First-principles data

compound & space group & method & result \\
\hline
Cu$_{2}$PrSi$_{2}$ & I4/mmm & r2SCAN & elastic constant C$_{11}$ 219 GPa; elastic constant C$_{12}$ 52.9 GPa; elastic constant C$_{13}$ 79.3 GPa; elastic constant C$_{33}$ 199 GPa; elastic constant C$_{44}$ 95.1 GPa; elastic constant C$_{66}$ 69.2 GPa \\
Sn$_{2}$PtPd$_{9}$ & P4/mmm & r2SCAN & theoretical E$_{g}$ 0.00 eV \\